Calculated properties

r2SCAN gives NbV$_{3}$Ga$_{2}$C$_{2}$ (P3m1) a bulk modulus of 186 GPa. r2SCAN predicts that CaLaMgNbO6 (Cm) has a bulk modulus of 151 GPa.